DFT results

PdPtCu2 (P4/mmm, tetragonal) | DFT (r2SCAN) | R at λ = 450 nm 54 % | R at λ = 550 nm 63 % | R at λ = 633 nm 64 % | R at λ = 650 nm 65 %
Pd7SnSb2Te2 (I4/mmm) | DFT (r2SCAN) | R at λ = 450 nm 60 % | R at λ = 550 nm 70 % | R at λ = 633 nm 71 % | R at λ = 650 nm 70 %
PtBeSi (Pnma, orthorhombic) | DFT (r2SCAN) | R at λ = 450 nm 47 % | R at λ = 550 nm 48 % | R at λ = 633 nm 47 % | R at λ = 650 nm 47 %
Pt2Au2Zn3 (C2/m, monoclinic) | DFT (r2SCAN) | R at λ = 450 nm 52 % | R at λ = 550 nm 57 % | R at λ = 633 nm 59 % | R at λ = 650 nm 60 %